Computed values

## Rb3NaMg4F12 (rubidium sodium magnesium fluoride) [Im-3m, No. 229]
GGA-PBE results
cell volume V: 543.2 Å³
number of atoms in the cell: 40